Computed values

According to r2SCAN meta-GGA, PbCdOCl2 (P21/c) (at 300 K) has a phonon thermal conductivity (κ_ph) of 0.88 W m⁻¹ K⁻¹, a phonon thermal conductivity of the isotopically pure crystal of 0.89 W m⁻¹ K⁻¹, a lattice thermal conductivity of a polycrystal with 100 nm grains of 0.75 W m⁻¹ K⁻¹, a lattice contribution to the thermal diffusivity of 0.53 mm²/s, an isochoric volumetric heat capacity of 1.66 MJ/(m³ K) and a heat-capacity-weighted anharmonic phonon linewidth as a percentage of frequency of 5.7.

According to r²SCAN+rVV10, UOBr3 (P4_2/mnm, tetragonal) (at a temperature of 300 K) has a c-axis phonon thermal conductivity k_ph of 5.0 W m⁻¹ K⁻¹.

At the r2SCAN meta-GGA level, ScVCo2Sb2 (Pmn2_1, orthorhombic) (at a temperature of 300 K) shows a lattice thermal conductivity (κ_l) along [100] of 12 W m⁻¹ K⁻¹, a b-axis lattice thermal conductivity of 9.2 W m⁻¹ K⁻¹ and a c-axis phonon thermal conductivity k_ph of 12 W m⁻¹ K⁻¹.

At the r²SCAN+rVV10 level, GeSiS3 (P21/c) (at 300 K) shows a lattice thermal conductivity (κ_l) along [100] of 1.2 W m⁻¹ K⁻¹, a b-axis lattice thermal conductivity of 1.1 W m⁻¹ K⁻¹ and a c-axis phonon thermal conductivity k_ph of 3.4 W m⁻¹ K⁻¹.

At the r2SCAN meta-GGA level, RbLu(SO4)2 (P2/c, monoclinic) (at a temperature of 600 K) shows a lattice thermal conductivity (κ_l) along [100] of 0.67 W m⁻¹ K⁻¹ and a c-axis phonon thermal conductivity k_ph of 0.92 W m⁻¹ K⁻¹.

According to r²SCAN+U+rVV10, monoclinic CrCl3 (at a temperature of 300 K) has a lattice thermal conductivity (κ_l) along [100] of 12 W m⁻¹ K⁻¹, a b-axis lattice thermal conductivity of 11 W m⁻¹ K⁻¹ and a c-axis phonon thermal conductivity k_ph of 2.4 W m⁻¹ K⁻¹.

According to r2SCAN meta-GGA, La4O4Se2S (Amm2, orthorhombic) (at a temperature of 300 K) has a phonon thermal conductivity (κ_ph) of 4.0 W m⁻¹ K⁻¹, a phonon thermal conductivity of the isotopically pure crystal of 4.0 W m⁻¹ K⁻¹, a lattice thermal conductivity of a polycrystal with 100 nm grains of 3.0 W m⁻¹ K⁻¹, a lattice contribution to the thermal diffusivity of 2.2 mm²/s, an isochoric volumetric heat capacity of 1.79 MJ/(m³ K) and a heat-capacity-weighted anharmonic phonon linewidth as a percentage of frequency of 2.1.

According to r2SCAN meta-GGA, Na2SrP4O12 (P4/nbm, tetragonal) (at a temperature of 300 K) has a lattice thermal conductivity (κ_l) along [100] of 2.0 W m⁻¹ K⁻¹ and a b-axis lattice thermal conductivity of 2.0 W m⁻¹ K⁻¹.

According to r²SCAN+rVV10, ZnInAlSe4 (I-4, tetragonal) (at a temperature of 300 K) has a phonon thermal conductivity (κ_ph) of 6.5 W m⁻¹ K⁻¹, a phonon thermal conductivity of the isotopically pure crystal of 6.7 W m⁻¹ K⁻¹, a lattice thermal conductivity of a polycrystal with 100 nm grains of 3.3 W m⁻¹ K⁻¹, a lattice contribution to the thermal diffusivity of 4.3 mm²/s, an isochoric volumetric heat capacity of 1.52 MJ/(m³ K) and a heat-capacity-weighted anharmonic phonon linewidth as a percentage of frequency of 0.90.

According to r2SCAN meta-GGA, MgAl2S4 (Fd-3m) (at 600 K) has a phonon thermal conductivity (κ_ph) of 5.1 W m⁻¹ K⁻¹, a phonon thermal conductivity of the isotopically pure crystal of 5.2 W m⁻¹ K⁻¹, a lattice thermal conductivity of a polycrystal with 100 nm grains of 3.8 W m⁻¹ K⁻¹, a lattice contribution to the thermal diffusivity of 2.4 mm²/s, an isochoric volumetric heat capacity of 2.11 MJ/(m³ K) and a heat-capacity-weighted anharmonic phonon linewidth as a percentage of frequency of 3.2.

According to r2SCAN meta-GGA, half-Heusler TmPtSb (at a temperature of 300 K) has a phonon thermal conductivity (κ_ph) of 7.2 W m⁻¹ K⁻¹, a phonon thermal conductivity of the isotopically pure crystal of 7.3 W m⁻¹ K⁻¹, a lattice thermal conductivity of a polycrystal with 100 nm grains of 4.8 W m⁻¹ K⁻¹, a lattice contribution to the thermal diffusivity of 4.1 mm²/s, an isochoric volumetric heat capacity of 1.75 MJ/(m³ K) and a heat-capacity-weighted anharmonic phonon linewidth as a percentage of frequency of 0.74.

At the r2SCAN meta-GGA level, BaCaFeN2 (C2/m, monoclinic) (at a temperature of 300 K) shows a phonon thermal conductivity (κ_ph) of 6.2 W m⁻¹ K⁻¹, a phonon thermal conductivity of the isotopically pure crystal of 6.2 W m⁻¹ K⁻¹, a lattice thermal conductivity of a polycrystal with 100 nm grains of 3.5 W m⁻¹ K⁻¹, a lattice contribution to the thermal diffusivity of 3.5 mm²/s, an isochoric volumetric heat capacity of 1.78 MJ/(m³ K) and a heat-capacity-weighted anharmonic phonon linewidth as a percentage of frequency of 1.9.

At the r²SCAN+U level, FeIn2TeO8 (Cmmm, orthorhombic) (at a temperature of 600 K) shows a lattice thermal conductivity (κ_l) along [100] of 6.4 W m⁻¹ K⁻¹, a b-axis lattice thermal conductivity of 4.0 W m⁻¹ K⁻¹ and a c-axis phonon thermal conductivity k_ph of 5.8 W m⁻¹ K⁻¹.

At the r²SCAN+U level, tavorite-type LiCo(SO4)F (at a temperature of 300 K) shows a lattice thermal conductivity (κ_l) along [100] of 3.1 W m⁻¹ K⁻¹, a b-axis lattice thermal conductivity of 3.7 W m⁻¹ K⁻¹ and a c-axis phonon thermal conductivity k_ph of 2.9 W m⁻¹ K⁻¹.

According to r²SCAN+rVV10, SrCaS2 (P4/nmm) (at 300 K) has a phonon thermal conductivity (κ_ph) of 10 W m⁻¹ K⁻¹, a phonon thermal conductivity of the isotopically pure crystal of 10 W m⁻¹ K⁻¹, a lattice thermal conductivity of a polycrystal with 100 nm grains of 6.0 W m⁻¹ K⁻¹, a lattice contribution to the thermal diffusivity of 6.7 mm²/s, an isochoric volumetric heat capacity of 1.54 MJ/(m³ K) and a heat-capacity-weighted anharmonic phonon linewidth as a percentage of frequency of 1.0.

At the r2SCAN meta-GGA level, AlF3 (Cmcm, orthorhombic) (at a temperature of 600 K) shows a phonon thermal conductivity (κ_ph) of 5.8 W m⁻¹ K⁻¹, a phonon thermal conductivity of the isotopically pure crystal of 5.8 W m⁻¹ K⁻¹, a lattice thermal conductivity of a polycrystal with 100 nm grains of 5.3 W m⁻¹ K⁻¹, a lattice contribution to the thermal diffusivity of 1.9 mm²/s, an isochoric volumetric heat capacity of 3.12 MJ/(m³ K) and a heat-capacity-weighted anharmonic phonon linewidth as a percentage of frequency of 2.8.

According to r²SCAN+U, Y2CoTiO6 (P2_1/c, monoclinic) (at a temperature of 300 K) has a phonon thermal conductivity (κ_ph) of 4.7 W m⁻¹ K⁻¹, a phonon thermal conductivity of the isotopically pure crystal of 4.7 W m⁻¹ K⁻¹, a lattice thermal conductivity of a polycrystal with 100 nm grains of 3.3 W m⁻¹ K⁻¹, a lattice contribution to the thermal diffusivity of 1.6 mm²/s, an isochoric volumetric heat capacity of 2.86 MJ/(m³ K) and a heat-capacity-weighted anharmonic phonon linewidth as a percentage of frequency of 2.6.

According to r²SCAN+rVV10, Pt2Te3 (R-3m, rhombohedral) (at a temperature of 600 K) (remark: metallic, and in good metals electrons carry most of the heat; by r2SCAN, their part is 27 W/(m K) at 300 K; the lattice part leaves out scattering by electrons, so may be too high) has a phonon thermal conductivity (κ_ph) of 4.8 W m⁻¹ K⁻¹, a phonon thermal conductivity of the isotopically pure crystal of 4.8 W m⁻¹ K⁻¹, a lattice thermal conductivity of a polycrystal with 100 nm grains of 3.7 W m⁻¹ K⁻¹, a lattice contribution to the thermal diffusivity of 2.8 mm²/s, an isochoric volumetric heat capacity of 1.71 MJ/(m³ K) and a heat-capacity-weighted anharmonic phonon linewidth as a percentage of frequency of 1.2.

At the r2SCAN meta-GGA level, m-Ni4B3 (at a temperature of 600 K) (remark: metallic, and in good metals electrons carry most of the heat; by PBEsol, their part is 22 W/(m K) at 300 K; the lattice part leaves out scattering by electrons, so may be too high) shows a lattice thermal conductivity (κ_l) along [100] of 3.9 W m⁻¹ K⁻¹, a b-axis lattice thermal conductivity of 3.0 W m⁻¹ K⁻¹ and a c-axis phonon thermal conductivity k_ph of 2.7 W m⁻¹ K⁻¹.

According to r2SCAN meta-GGA, Li3Gd(BO3)2 (P2_1/c, monoclinic) (at a temperature of 300 K) has a lattice thermal conductivity (κ_l) along [100] of 3.6 W m⁻¹ K⁻¹, a b-axis lattice thermal conductivity of 3.2 W m⁻¹ K⁻¹ and a c-axis phonon thermal conductivity k_ph of 2.9 W m⁻¹ K⁻¹.

At the r²SCAN+rVV10 level, K2AuP (Cmcm, orthorhombic) (at a temperature of 300 K) shows a lattice thermal conductivity (κ_l) along [100] of 1.6 W m⁻¹ K⁻¹, a b-axis lattice thermal conductivity of 1.3 W m⁻¹ K⁻¹ and a c-axis phonon thermal conductivity k_ph of 1.4 W m⁻¹ K⁻¹.

At the r2SCAN meta-GGA level, Na2Ge3P3 (C2/m, monoclinic) (at a temperature of 300 K) shows a lattice thermal conductivity (κ_l) along [100] of 0.70 W m⁻¹ K⁻¹, a b-axis lattice thermal conductivity of 3.4 W m⁻¹ K⁻¹ and a c-axis phonon thermal conductivity k_ph of 0.72 W m⁻¹ K⁻¹.

At the r2SCAN meta-GGA level, Cu2InBSe4 (I-4, tetragonal) (at a temperature of 300 K) shows a lattice thermal conductivity (κ_l) along [100] of 3.4 W m⁻¹ K⁻¹, a b-axis lattice thermal conductivity of 3.4 W m⁻¹ K⁻¹ and a c-axis phonon thermal conductivity k_ph of 3.3 W m⁻¹ K⁻¹.

At the r2SCAN meta-GGA level, Cu3In2(PO4)4 (P2_1/c, monoclinic) (at a temperature of 600 K) shows a phonon thermal conductivity (κ_ph) of 2.3 W m⁻¹ K⁻¹, a phonon thermal conductivity of the isotopically pure crystal of 2.3 W m⁻¹ K⁻¹, a lattice thermal conductivity of a polycrystal with 100 nm grains of 1.8 W m⁻¹ K⁻¹, a lattice contribution to the thermal diffusivity of 0.75 mm²/s, an isochoric volumetric heat capacity of 3.05 MJ/(m³ K) and a heat-capacity-weighted anharmonic phonon linewidth as a percentage of frequency of 4.1.